Task: estimate the r2SCAN+rVV10 result for La3PaS7 (Cmcm).
Answer: conventional cell volume 1197 Å³ and number of atoms in the cell 44

Q: What does HSE06+D3 give for Ag2HgSnTe4 (I-42m)?
A: The conventional cell volume (16 atoms) is 514.1 Å³ and the volume per atom is 32.13 Å³.

Task: estimate the HSE06 result for MgTl2SiTe4 (I-42m).
Answer: conventional cell volume (Z = 2) 517.8 Å³

Q: What does r²SCAN give for Cu2MnAl Heusler alloy?
A: The conventional cell volume (Z = 4) is 206.1 Å³.

Task: estimate the TM result for AuCuSb2O2Se2 (P-4m2).
Answer: conventional cell volume (Z = 1) 133.6 Å³

Q: What does r2SCAN+D3(BJ) give for Hf2Ti2SSe7 (P3m1)?
A: The conventional cell volume (12 atoms) is 278.5 Å³.

Task: estimate the HSE06 result for MgCd3Te4 (P-4m2).
Answer: conventional cell volume 279.7 Å³, number of formula units Z 1 and volume per atom 34.96 Å³

Task: estimate the GGA-PBEsol result for MgLi5 (P-62m).
Answer: conventional cell volume (Z = 1) 120.0 Å³

Task: estimate the MS0 result for YRuGa (P-62m).
Answer: conventional cell volume 165.2 Å³ and number of formula units Z 3

Q: What does PET-OMat-S (machine-learned potential) give for B19′ TiPd?
A: The conventional cell volume is 62.79 Å³ and the number of atoms in the cell is 4.

Task: estimate the r²SCAN result for Li3Zn4VS8 (P-4).
Answer: conventional cell volume (16 atoms) 318.9 Å³

Task: estimate the r²SCAN result for Na3TmTl4 (I-4m2).
Answer: conventional cell volume 411.2 Å³, number of formula units Z 2 and volume per atom 25.70 Å³

Q: What does GGA-PBEsol give for VWP2 (Imm2)?
A: The conventional cell volume (Z = 2) is 108.6 Å³.

Q: What does MACE-MPA-0 (machine-learned potential) give for Nb2Co2GaP (I-42d)?
A: The conventional cell volume (Z = 4) is 364.7 Å³.

Q: What does HSE06 give for orthorhombic BeSiN2?
A: The conventional cell volume is 132.4 Å³ and the number of atoms in the cell is 16.

Task: estimate the GGA-PBE result for PdAg7 (Pmm2).
Answer: conventional cell volume 141.0 Å³ and number of formula units Z 1

Q: What does GGA-PBEsol give for CuAsSe2 (P-4m2)?
A: The conventional cell volume is 89.28 Å³, the number of atoms in the cell is 4 and the volume per atom is 22.32 Å³.

Q: What does GGA-PBEsol give for KVSe2 (P63/mmc)?
A: The conventional cell volume (Z = 2) is 165.3 Å³.

Task: estimate the optB88-vdW result for Ir2SeSF2 (Pm).
Answer: conventional cell volume 99.42 Å³, number of formula units Z 1 and volume per atom 16.57 Å³

Q: What does LDA give for CrPd4 (I4/m) (remark: not the ground state)?
A: The conventional cell volume (Z = 2) is 137.8 Å³.

Q: What does GGA-PBE give for L12 Pt3Mn (Pm-3m)?
A: The conventional cell volume (4 atoms) is 60.60 Å³.

Q: What does r²SCAN give for Sc2CS (P-4m2)?
A: The conventional cell volume is 79.04 Å³ and the number of formula units Z is 1.

Q: What does GGA-PBE give for ordered Ge0.5Si0.5O2 (P21/c)?
A: The conventional cell volume is 107.1 Å³ and the number of atoms in the cell is 12.

Q: What does PET-OMAD-S (machine-learned potential) give for Zr3Ag (Pm-3n)?
A: The conventional cell volume (Z = 2) is 164.1 Å³.